DFT-r2SCAN predicts that Al₂Cu₃Sr (space group No. 63) has a perceptual lightness L* of 80, a CIE 1976 a* coordinate of 0.00, a CIE 1976 b* coordinate of 6 and a C* of 6. r²SCAN with HSE06 band edges predicts that Sr on In's site in Sr2InTaO6 (space group P21/c) (in the growth that favours it most) (remark: further charges may be stable) has a formation energy (E_F = E_g/2) of 0.13 eV. r²SCAN+U predicts that the perovskite potassium trifluoronickelate(210) surface (top layer a half-occupied layer of KF, then NiF₂) has a local magnetic moment of the topmost Ni atoms of 1.66 Bohr magnetons. r²SCAN+rVV10 predicts that CoAl(110) on MgO(001) (rock salt structure) (remark: this method failed a lab check: a work of adhesion's change between two substrates) has a work of separation of 0.710 J/m^2, a W_ad (capped at 2γ_metal) of 0.710 J/m^2 and a Young contact angle θ_Y of 137 degrees. DFT-r2SCAN gives Mg₂STe (space group No. 122) (under 1 GPa pressure) a min. optical phonon freq. at Γ (imag. as negative) of 70.62 cm^-1, a lattice thermal conductivity (κ_xx + κ_yy + κ_zz)/3 at 300 K of 8.644 W/mK, a phonon thermal conductivity perpendicular to the c-axis at 300 K of 8.764 W/mK, a phonon thermal conductivity along the c-axis at 300 K of 8.403 W/mK and a κ_l,avg (300 K, no isotope scattering) of 8.998 W/mK. r²SCAN+U+rVV10 shifted to the HSE06 gap gives CoMg₂I₆ (space group No. 162) a n_⊥c (λ = 589 nm) of 2.21 and a c-axis refractive index at 589 nm of 2.16. DFT (LDA) gives the Na₃Rb₂Br₅(010) surface (space group No. 12) (slab thickness = 6.7 Å) a theoretical minimum direct band gap of 3.304 eV. DFT-r2SCAN predicts that the WTi₂B₂(211) surface (space group No. 127) has a surface energy γ of 3.1 J/m^2. DFT-r2SCAN predicts that Sn₂Y₄N (space group No. 139) has an average QTAIM charge of Y of 1.62 e, an average QTAIM charge of Sn of -2.23 e and an average QTAIM charge of N of -2.02 e. DFT-r2SCAN gives RbGeH (space group P21/m) a volume of 26 Å^3/atom. DFT-r2SCAN predicts that MgAs2 (space group I4122) has an electron mass m* in the basal (ab) plane of 0.22 m_0 and an electron mass parallel to the c-axis of 0.13 m_0. r²SCAN+rVV10 gives PtRh₃Ba₈ (space group No. 166) a wavelength at the reflectance minimum of 410 nm and a reflectance at the local minimum of the reflection spectrum of 36 %. r²SCAN + spin-orbit coupling gives BeSnP2 (space group I-42d) a 600 K conductivity-to-relaxation-time ratio (undoped) of 7.4e-05 ×10¹⁸ per Ω m s and a 900 K conductivity-to-relaxation-time ratio (undoped) of 0.0068 ×10¹⁸ per Ω m s. MACE-MPA-0 (machine-learned potential) predicts that In₃V₄ (space group No. 191) (with the lattice vectors of Ti₄In₃) has a min. optical phonon freq. at Γ (imag. as negative) of -40.44 cm^-1. r²SCAN + spin-orbit coupling predicts that VO(PO₄) (oxovanadium(V) phosphate) (space group No. 14) has a r2SCAN band gap with spin-orbit coupling of 1.99 eV. r²SCAN+U predicts that CoCuLaBaO₅ (space group No. 99) has a splitting between the top valence band and the next same-spin band of 0.52 eV.